Calculated properties

crystal	symmetry	case	theory	result
rhombohedral intermetallic Ba2AgGa	R3m	-	r²SCAN+rVV10	layer thickness between outermost nuclei 4.05 Å; layer strain when freed 0.3 %; layer spacing in the crystal 8.21 Å; shortest contact between layers 4.89 Å
rhombohedral lithium vanadium chloride (LiV3Cl8)	R-3m	-	r²SCAN+U+rVV10	layer thickness between outermost nuclei 2.78 Å; layer strain when freed 0.0 %; layer spacing in the crystal 5.75 Å; shortest contact between layers 3.68 Å
monoclinic MnInBr2Cl	P21/m	-	r²SCAN+U+rVV10	layer thickness between outermost nuclei 4.28 Å; layer spacing in the crystal 6.92 Å; shortest contact between layers 3.67 Å
monoclinic arsenious oxide	P21	layer: kind 2 of 2	r²SCAN+rVV10	layer thickness between outermost nuclei 2.11 Å; layer spacing in the crystal 4.35 Å; shortest contact between layers 2.77 Å
orthorhombic gallium aluminum sulfide (GaAlS3)	Cmc21	-	r²SCAN+rVV10	layer thickness between outermost nuclei 6.74 Å; layer spacing in the crystal 9.25 Å; shortest contact between layers 3.78 Å
monoclinic As2P	C2/m	-	r²SCAN+rVV10	layer thickness between outermost nuclei 3.05 Å; layer spacing in the crystal 6.00 Å; shortest contact between layers 3.50 Å
Ge2Se3	R-3m	-	r²SCAN+rVV10	layer thickness between outermost nuclei 6.25 Å; layer strain when freed -0.2 %; layer spacing in the crystal 9.26 Å; shortest contact between layers 3.69 Å